Simulation summary

L13 Pt3Cu by DFT (PBEsol) → cell volume V 113.8 Å³, number of formula units Z 2, volume per atom 14.23 Å³
B2NP (R3m) by DFT (PBE) → cell volume V (hexagonal axes, 12 atoms) 106.5 Å³
BeCaO2 (I-42d) by DFT (PBEsol) → cell volume V (Z = 4) 161.0 Å³
GeSSe (P3m1) by r2SCAN+D3(BJ) → cell volume V (3 atoms) 63.73 Å³
Sn6STe5 (C2/m) by MACE-MPA-0 (machine-learned potential) → cell volume V (24 atoms) 753.3 Å³
InGa5Se2S4 (Cm) by r2SCAN+D3(BJ) → cell volume V 561.2 Å³, number of atoms in the cell 24, volume per atom 23.38 Å³
Ga6AsP5 (C222) by PET-MAD-S 1.6 (machine-learned potential) → cell volume V 495.3 Å³, number of formula units Z 2
MgB2Se4 (I4/m) by r2SCAN meta-GGA → cell volume V 289.4 Å³, number of atoms in the cell 14, volume per atom 20.67 Å³
Hf3Au2 (I4/mmm) by WC → cell volume V (Z = 2) 194.8 Å³
CsSnGaF6 (P1) by AM05 → cell volume V 172.1 Å³, number of formula units Z 1
BaAu2BAs (I4mm) by HSEsol → cell volume V 231.2 Å³, number of atoms in the cell 10
SiSn (P63/mmc) by optB88-vdW → cell volume V 96.49 Å³, number of atoms in the cell 4, volume per atom 24.12 Å³
Ca2CrRuO6 (P21/c) by r2SCAN+rVV10 → cell volume V 217.8 Å³, number of formula units Z 2
CuAu-type NaBi by r2SCAN meta-GGA → cell volume V (2 atoms) 56.50 Å³
Sn4ZnSe5 (I4/mmm) by r2SCAN meta-GGA → cell volume V 537.0 Å³, number of formula units Z 2, volume per atom 26.85 Å³
Mg3AuAg2 (P4/mmm) by vdW-DF → cell volume V 114.4 Å³, number of formula units Z 1
InGa2N3 (I-4m2) by PET-OMat-S (machine-learned potential) → cell volume V 157.2 Å³, number of atoms in the cell 12
zinc-blende mercuric telluride by r2SCAN meta-GGA → cell volume V (Z = 4) 284.0 Å³, volume per atom 35.51 Å³
BaSe3 (P-421m) by r2SCAN meta-GGA → cell volume V 231.8 Å³, number of atoms in the cell 8
calcite-type gallium orthoborate by MACE-MPA-0 (machine-learned potential) → cell volume V (hexagonal axes, Z = 6) 269.0 Å³
YNiGa (P-6m2) by r2SCAN meta-GGA → cell volume V 55.83 Å³, number of formula units Z 1
CaNb2Se6 (P42/mnm) by SevenNet-0 (machine-learned potential) → cell volume V (Z = 2) 489.8 Å³
PbGe3Sn8S8Te2Se2 (Cm) by DFT (PBEsol) → cell volume V (Z = 2) 1181 Å³
Ni2Rh7 (P-31m) by r2SCAN meta-GGA → cell volume V 118.8 Å³, number of atoms in the cell 9
NbIr2Co (P4/mmm) by r2SCAN meta-GGA → cell volume V 55.75 Å³, number of atoms in the cell 4
V4Co3Os (Im-3m) by r2SCAN meta-GGA → cell volume V (Z = 2) 200.3 Å³, volume per atom 12.52 Å³
RaMgSbH (P3m1) by HSE06 hybrid DFT → cell volume V (Z = 1) 108.4 Å³
In31SbO48 (R3) by r2SCANh → cell volume V (hexagonal axes) 3046 Å³, number of formula units Z 3
Cu6MgAl (Fm-3m) by DFT (PBEsol) → cell volume V 394.6 Å³, number of formula units Z 4
SrNbNO2 (P4mm) by HSE06 hybrid DFT → cell volume V 70.02 Å³, number of formula units Z 1, volume per atom 14.00 Å³
NbCoIrSi2 (I-4m2) by HSE06 hybrid DFT → cell volume V (Z = 2) 136.9 Å³, volume per atom 13.69 Å³
HfRu2In (Immm) by r2SCAN meta-GGA → cell volume V 132.5 Å³, number of atoms in the cell 8, volume per atom 16.56 Å³